| crystal | space group | theory | result |
|---|---|---|---|
| Fe<sub>4</sub>Pd<sub>5</sub> | I4/mmm | r²SCAN+DMFT at 600 K with a fixed double counting, paramagnetic, with an assumed rate for phonons | dc resistivity ρ at T = 600 K (DMFT) 108 micro-ohm cm; DFT+DMFT thermopower S(600 K) -9.6 uV/K |
| Mn<sub>2</sub>CoSn | Imm2 | r²SCAN+DMFT at 600 K with a fixed double counting, paramagnetic, with an assumed rate for phonons | dc resistivity ρ at T = 600 K (DMFT) 198 micro-ohm cm; DMFT thermopower in the paramagnetic state at 600 K 1 uV/K |